Simulation summary

Within r2SCAN, CrCo4GeB2 [I4/mcm] is found to have a formation energy of -0.10 eV atom⁻¹.
CuHgSeCl [Pbam, orthorhombic] was studied in r2SCAN, where its electric field gradient V<sub>zz</sub> at Cu equals 9.75 ×10²¹ V/m², its EFG asymmetry parameter η at the Cu site equals 0.24, its absolute value of the nuclear quadrupole coupling constant of copper equals 51.9 MHz, its highest NQR transition frequency for Cu equals 26.2 MHz, its electric field gradient V<sub>zz</sub> at Se equals -20.7 ×10²¹ V/m² and its EFG asymmetry parameter η at the Se site equals 0.14.
Within r2SCAN, Sr<sub>2</sub>Ca<sub>2</sub>Ni<sub>3</sub>C<sub>5</sub> [C2/m, monoclinic] is found to have a solar absorptance α<sub>s</sub> (opaque) of 63 %, a visible light transmittance of a 10 nm film of 45 %, a bandwidth of hyperbolic dispersion of 0.00 eV and an average imaginary part of the interband relative permittivity (800–2500 nm) of 13.
TiAgNiAl [F-43m, cubic] was studied in HSE06, where its calculated energy band gap equals 0.00 eV.